At the r²SCAN level, Sc3Tl4 (R-3) shows a total magnetic moment per formula unit of 0.00 μB.
According to r²SCAN, GeIO6Rb (P312) has a total magnetic moment of 0.00 μB/formula unit.
According to r²SCAN, CsIn3O5 (Pmmm) has a net magnetic moment per formula unit of 0.00 μB.
According to r²SCAN, CoAu2O5 (C2) has a magnetic moment of 0.50 μB per formula unit.
At the HSEsol level, GeHg4Mg11Te16 (P1) shows a total magnetic moment per formula unit of 0.00 μB.
At the r²SCAN level, AlB2-type scandium diboride shows a magnetic moment of 0.00 μB per formula unit.
At the r²SCAN level, BCo4Ge (Pnma) (remark: the magnetic order is undecided) shows a magnetic moment per formula unit of 0.00 μB.
At the r²SCAN level, Cd2FeNi3O8 (R-3m) (remark: another spin order may be lower) shows a magnetic moment of 7.99 μB per formula unit.
According to GGA-PBEsol, CaLi4O12W3 (P2/c) has a total magnetic moment of 0.00 μB per formula unit.
According to HSE, Ge3O12Sb4 (I-43d) has a total spin moment of 0.00 μB/formula unit.
At the r²SCAN level, CuGaMo2Zn2 (C2/m) shows a magnetic moment of 0.00 μB/formula unit.
According to r²SCAN, NbNiO4 (I41md) has a magnetic moment of 1.00 μB/formula unit.